Zr4C2SbP (P-6m2); r2SCAN; unit cell volume 135.3 Å³; number of formula units Z 1
KPtIn3 (I4mm); r2SCAN+rVV10; unit cell volume 265.8 Å³; number of atoms in the cell 10
SrAl2Se4 (Cccm); r2SCAN; unit cell volume 759.2 Å³; number of atoms in the cell 28
KAg2Bi (Cmmm); r2SCAN; unit cell volume (8 atoms) 281.6 Å³
MgZrN2 (I41/amd); r2SCAN; unit cell volume 182.9 Å³; number of formula units Z 4
CrMn3 (Pm-3m); LDA; unit cell volume (4 atoms) 41.39 Å³
Ga3Al2BAs6 (Cm); HSE06; unit cell volume 508.7 Å³; number of atoms in the cell 24; volume per atom 21.19 Å³
AlBSb2 (P-4m2); PBEsol; unit cell volume (Z = 1) 92.79 Å³